formula	space group	theory	energy of the dominant peak in the electron energy-loss spectrum from time-dependent DFT [eV]
Al1 Li1 S2	Pna21, #33	time-dependent r2SCAN	18.0